Simulation summary

Crystal  Symmetry  Functional  Result
AlAuNb2  I4/mmm  PBEsol  unit cell volume 131.4 Å³; number of formula units Z 2
matlockite-type BiOBr  -  PBE+D3(BJ)  cell volume V 125.7 Å³; number of atoms in the cell 6
Y2SiTe  R-3m  r2SCAN+rVV10  cell volume V (hexagonal axes, 12 atoms) 327.1 Å³; volume per atom 27.26 Å³
ordered Sn0.5Ge0.5  F-43m  r²SCAN  conventional cell volume 229.5 Å³; number of atoms in the cell 8
La6GeS5  C2/m  r2SCAN+rVV10  cell volume V 629.0 Å³; number of atoms in the cell 24
Sn3AgAu3  R-3  PBEsol  unit-cell volume (hexagonal axes) 963.6 Å³; number of atoms in the cell 42
In2SiO5  C2/c  r2SCAN+rVV10  cell volume V 791.7 Å³; number of formula units Z 8; volume per atom 12.37 Å³
GaScSb2O6  R3  r2SCAN+rVV10  cell volume V (hexagonal axes, 30 atoms) 459.9 Å³; volume per atom 15.33 Å³
SnF4  I4/mmm  r2SCAN+rVV10  volume of the unit cell (10 atoms) 126.6 Å³
Zn2AsBr  I-42d  optPBE-vdW  conventional cell volume (16 atoms) 423.7 Å³
CuGeO3  Cc  r2SCAN+U  volume of the conventional unit cell 190.0 Å³; number of atoms in the cell 20
LiNbO3-type TiZnO3  R3c  rigid-ion Morse (force field)  unit-cell volume (hexagonal axes, 30 atoms) 303.4 Å³
UZnBa2Te5  Cmc2_1  r2SCAN+rVV10  conventional cell volume (Z = 4) 1269 Å³
In6CdCaSr4Na6O18  C2  r²SCAN  cell volume 964.8 Å³; number of formula units Z 2
Na8Tl7Ni8FeF48  P312  HSE06  volume of the unit cell 1018 Å³; number of formula units Z 1; volume per atom 14.14 Å³
TaWMo4  C2/m  PET-OMAD-S (machine-learned potential)  unit cell volume 188.6 Å³; number of formula units Z 2; volume per atom 15.72 Å³